[DFT-r2SCAN] Mg2 P2 Sr1 [P-3m1], at 600 K: median free path of the heat carriers = 23 nm, median group velocity of heat-carrying phonons = 3.4 km s⁻¹, median relaxation time τ of the heat carriers = 6.3 ps
[DFT-r2SCAN] K1 La2 O6 Ta1 [C2/m], at 600 K: median free path of the heat carriers = 16 nm, median group velocity of heat-carrying phonons = 2.5 km s⁻¹, median relaxation time τ of the heat carriers = 5.5 ps
[DFT-r2SCAN] Be2 P4 Si1 Sn1 [I-4], at 600 K: median free path of the heat carriers = 190 nm, median group velocity of heat-carrying phonons = 3.6 km s⁻¹, median relaxation time τ of the heat carriers = 45 ps
[r2SCAN+rVV10] P-Cu2MoS4, at 600 K: median free path of the heat carriers = 20 nm, median group velocity of heat-carrying phonons = 2.4 km s⁻¹, median relaxation time τ of the heat carriers = 7.2 ps
[DFT-r2SCAN] BaAl(BO3)F2 [P-62c], at 300 K: median free path of the heat carriers = 14 nm, median group velocity of heat-carrying phonons = 2.6 km s⁻¹, median relaxation time τ of the heat carriers = 6.0 ps
[DFT-r2SCAN] B14 Ca1 Mg1 [Imma], at 300 K: median free path of the heat carriers = 130 nm, median group velocity of heat-carrying phonons = 6.2 km s⁻¹, median relaxation time τ of the heat carriers = 19 ps
[DFT-r2SCAN] Al1 Cu1 Se4 Si1 [I-4], at 600 K: median free path of the heat carriers = 57 nm, median group velocity of heat-carrying phonons = 2.4 km s⁻¹, median relaxation time τ of the heat carriers = 24 ps
[DFT-r2SCAN] N2 Nb1 O2 Ta1 [C2/m], at 600 K: median free path of the heat carriers = 16 nm, median group velocity of heat-carrying phonons = 3.0 km s⁻¹, median relaxation time τ of the heat carriers = 4.0 ps